Computed values

KCeF5 (potassium cerium fluoride) (#71) was studied in r²SCAN, where its volume of the unit cell (14 atoms) equals 316.8 Å³.
LaYP2 (lanthanum yttrium phosphide) (#123) was studied in r²SCAN, where its unit cell volume (4 atoms) equals 102.2 Å³.
Na2Mg2AsBi (P4mm) was studied in PET-OMat-S (machine-learned potential), where its cell volume (6 atoms) equals 159.6 Å³.
CuZn3 (P63/mmc) was studied in r²SCAN, where its volume of the unit cell equals 105.0 Å³ and its number of atoms in the cell equals 8.
Mo3 S2 Se6 Ti1 (#156) was studied in r²SCAN+D3(BJ), where its volume of the conventional unit cell (12 atoms) equals 241.4 Å³.
Na6NiO4 (sodium nickel oxide) (#36) was studied in PBE+U, where its unit cell volume equals 598.4 Å³, its number of atoms in the cell equals 44 and its volume per atom equals 13.60 Å³.
Within r²SCAN, the Sr-Pd-Pt compound SrPdPt2 (#166) is found to have a cell volume V (hexagonal axes) of 691.9 Å³ and a number of atoms in the cell of 36.
S1 Se1 Sn1 (#186) was studied in LDA (remark: doubtful: it relaxed to a cell whose proportions differ from the given one's by over 8%), where its conventional cell volume (6 atoms) equals 136.7 Å³.
Within r²SCAN+rVV10, C1 O2 Ti6 (#162) is found to have a cell volume of 110.6 Å³ and a number of formula units Z of 1.
zinc blende Si0.5Sn0.5 was studied in r²SCAN, where its unit cell volume equals 217.7 Å³ and its number of atoms in the cell equals 8.
BaLaZr2O6 (barium lanthanum zirconium oxide) (#123) was studied in HSE06, where its conventional cell volume (10 atoms) equals 144.2 Å³.
the Sr-Al compound SrAl (#166) was studied in r²SCAN+D3(BJ), where its cell volume (hexagonal axes, 12 atoms) equals 436.7 Å³.